First-principles data

## K3Zn2F7 (space group I4/mmm)
r²SCAN results
bulk modulus: 63 GPa

## LiV6O7 (space group R-3)
r²SCAN results
bulk modulus: 184 GPa

## Li2Ta5Ru3Ir3Al2Sn3 (space group Imm2, no. 44)
r²SCAN results
bulk modulus: 200 GPa

## La6Bi2TeSe3 (space group C2/m)
r2SCAN+rVV10 results
bulk modulus: 65 GPa